Computed values

Hf<sub>2</sub>TiN<sub>2</sub>Cl<sub>2</sub> in No. 160 was studied in r²SCAN+rVV10, where its unit cell volume (hexagonal axes, Z = 3) equals 307.0 Å³ and its volume per atom equals 14.62 Å³. Within r²SCAN, Sr<sub>3</sub>RhTi<sub>2</sub>O<sub>9</sub> in No. 164 is found to have a unit cell volume (Z = 1) of 179.1 Å³ and a volume per atom of 11.94 Å³. L12 HfIr<sub>3</sub> was studied in r²SCAN, where its unit cell volume equals 61.12 Å³, its number of formula units Z equals 1 and its volume per atom equals 15.28 Å³. Within r²SCAN, Zn<sub>2</sub>HfTiN<sub>4</sub> in No. 9 is found to have a unit cell volume of 365.1 Å³ and a number of atoms in the cell of 32. Within MACE-MPA-0 (machine-learned potential), MgZrAg in No. 129 is found to have a unit cell volume (6 atoms) of 123.7 Å³. B<sub>4</sub>N<sub>2</sub>PAs in No. 156 was studied in GGA-PBEsol, where its unit cell volume (8 atoms) equals 72.87 Å³. Within SCAN+rVV10, CSi<sub>3</sub> in No. 187 is found to have a unit cell volume of 117.7 Å³ and a number of formula units Z of 2. Within r²SCAN, rock-salt NiO (remark: not the ground state) is found to have a unit cell volume (Z = 4) of 73.51 Å³.